Task: estimate the r2SCAN+rVV10 result for RbPbRhCl6 in No. 149.
Answer: theoretical minimum direct band gap 1.89 eV and theoretical Eg^SOC 1.75 eV

Q: What does mBEEF give for Ba2Ca2SbTe2Cl in No. 139 (remark: doubtful)?
A: The average electron effective mass is 0.44 m_e.

Task: estimate the rev-vdW-DF2 result for ordered Cs1.5Rb0.5PdTe2 in No. 5.
Answer: V/N 38 Å³ per atom

Q: What does r2SCAN+rVV10 shifted to the HSE06 gap give for C12H12O2S in No. 1?
A: The refractive index n (λ → ∞) is 1.78, the ε_inf is 3.17, the refractive index at a wavelength of 589 nm is 1.83, the birefringence in the long-wavelength limit is 0.141, the Δn(589 nm) is 0.164 and the Abbe coefficient is 19.

Task: estimate the r²SCAN result for the (112) surface of KAg9Al2 in I41/amd.
Answer: specific surface energy 0.8 J m-2

Task: estimate the PBEsol+DMFT result for Pb substituting for Sb in Mn2Ni9Sb in P4/mmm (1 in 4).
Answer: largest long-lived d-shell local moment in the paramagnetic state 3.408 Bohr magnetons and largest equal-time local magnetic moment of any d shell 3.597 Bohr magnetons

Task: estimate the r²SCAN result for calcium tellurate in No. 60.
Answer: energy above hull (E_hull) 0.0 meV/atom, energy of cohesion 4.58 eV atom⁻¹, density ρ 4.63 g/cm³ and energy of formation including the spin-orbit interaction -1.952 eV atom⁻¹

Task: estimate the r²SCAN result for a (010) slab of α-iron tetraphosphide (terminated by half a layer of Fe over 2 P, 2 P and Fe).
Answer: specific surface energy 1.7 J m-2

Task: estimate the MACE-MPA-0 (machine-learned potential) result for Pt4CoRuCu8 in No. 10 (remark: without LO-TO splitting).
Answer: ω_max(Γ) 238 cm⁻¹

Task: estimate the HSE06 result for oxygen-site nitrogen in quartz-type germanium(IV) oxide.
Answer: total magnetisation (charge state +1) 2 Bohr magnetons, total magnetisation (charge state 0) 1 Bohr magnetons and total magnetisation (charge state -1) 0 Bohr magnetons

Task: estimate the PBEsol+DMFT result for Ti2CoS3 in No. 182 (remark: not the ground state).
Answer: largest long-lived d-shell local moment in the paramagnetic state 1.784 Bohr magnetons and largest equal-time local magnetic moment of any d shell 1.915 Bohr magnetons

Q: What does r2SCAN+rVV10 give for SrAg2SnSe2S2 in No. 5 (temp. 300 K)?
A: The frequency at 50% cumulative lattice thermal conductivity for 100 nm grains is 30 cm⁻¹ and the frequency at 90% cumulative lattice thermal conductivity for 100 nm grains is 119 cm⁻¹.

Task: estimate the r²SCAN result for Zr3SiN in No. 63.
Answer: real part of the dielectric function at 633 nm 2.4 and dielectric loss factor ε″ at 633 nm wavelength 16

Q: What does the RPA on formation and cohesion (on r2SCAN's orbitals) give for Zr3Ti2Si3 in No. 193 (remark: from hcp Zr and hcp Ti)?
A: The E_f (RPA) is -0.85 eV atom⁻¹.

Task: estimate the r2SCAN+rVV10 result for SrCd2As2 in No. 164 (temp. 300 K).
Answer: cubic-to-harmonic force ratio in percent at classical thermal displacements 22, four-phonon scattering as a percentage of all scattering of heat-carrying phonons 8 and coherences' conductivity κC as a percentage of total lattice thermal conductivity 3

Task: estimate the HSE06 result for Li2ZnSiSe4 in No. 82.
Answer: theoretical energy gap 3.7 eV

Task: estimate the r²SCAN result for C15 ZrCo2 in No. 227.
Answer: vib. free energy (50 K) 34 meV/atom, vib. free energy (100 K) 31 meV/atom, vib. free energy (200 K) 14 meV/atom, vib. free energy (298 K) -13 meV/atom, vib. free energy (600 K) -139 meV/atom and vib. free energy (1000 K) -365 meV/atom

Q: What does r2SCAN with HSE06 band edges give for zinc-site aluminum in smithsonite (zinc(II) carbonate) in No. 167 (remark: further charges may be stable)?
A: The number of unpaired electrons in the +1 charge state is 0.00 and the number of unpaired electrons in the 0 charge state is 1.

Task: estimate the r²SCAN result for SrAuSn2 in No. 11.
Answer: Vzz(Sr) 2.14 ×10²¹ V/m², Sr quadrupolar asymmetry parameter ηQ 0.77, size of the Sr NMR quadrupolar coupling CQ 15.8 MHz and highest nuclear quadrupole resonance frequency of strontium 2.50 MHz

Q: What does HSE06 give for MgHfSe2 in No. 194?
A: The theoretical minimum direct band gap is 1.17 eV.

Q: What does r²SCAN give for strontium thioindate in No. 63?
A: The average electron effective mass is 0.35 m_e.

Q: What does r2SCAN+U+rVV10 give for Rb2CrI4 in I4/mmm?
A: The dNN(Cr–I) is 2.83 Å and the dNN(Rb–I) is 3.61 Å.

Task: estimate the HSE06 result for NaLi5Cl6 in C2/m.
Answer: theoretical energy gap 7.5 eV

Q: What does r²SCAN give for K2PmYO4 in No. 10 (remark: 4f levels left out)?
A: The energy above hull (E_hull) is 7 meV/atom and the density ρ is 4.67 g/cm³.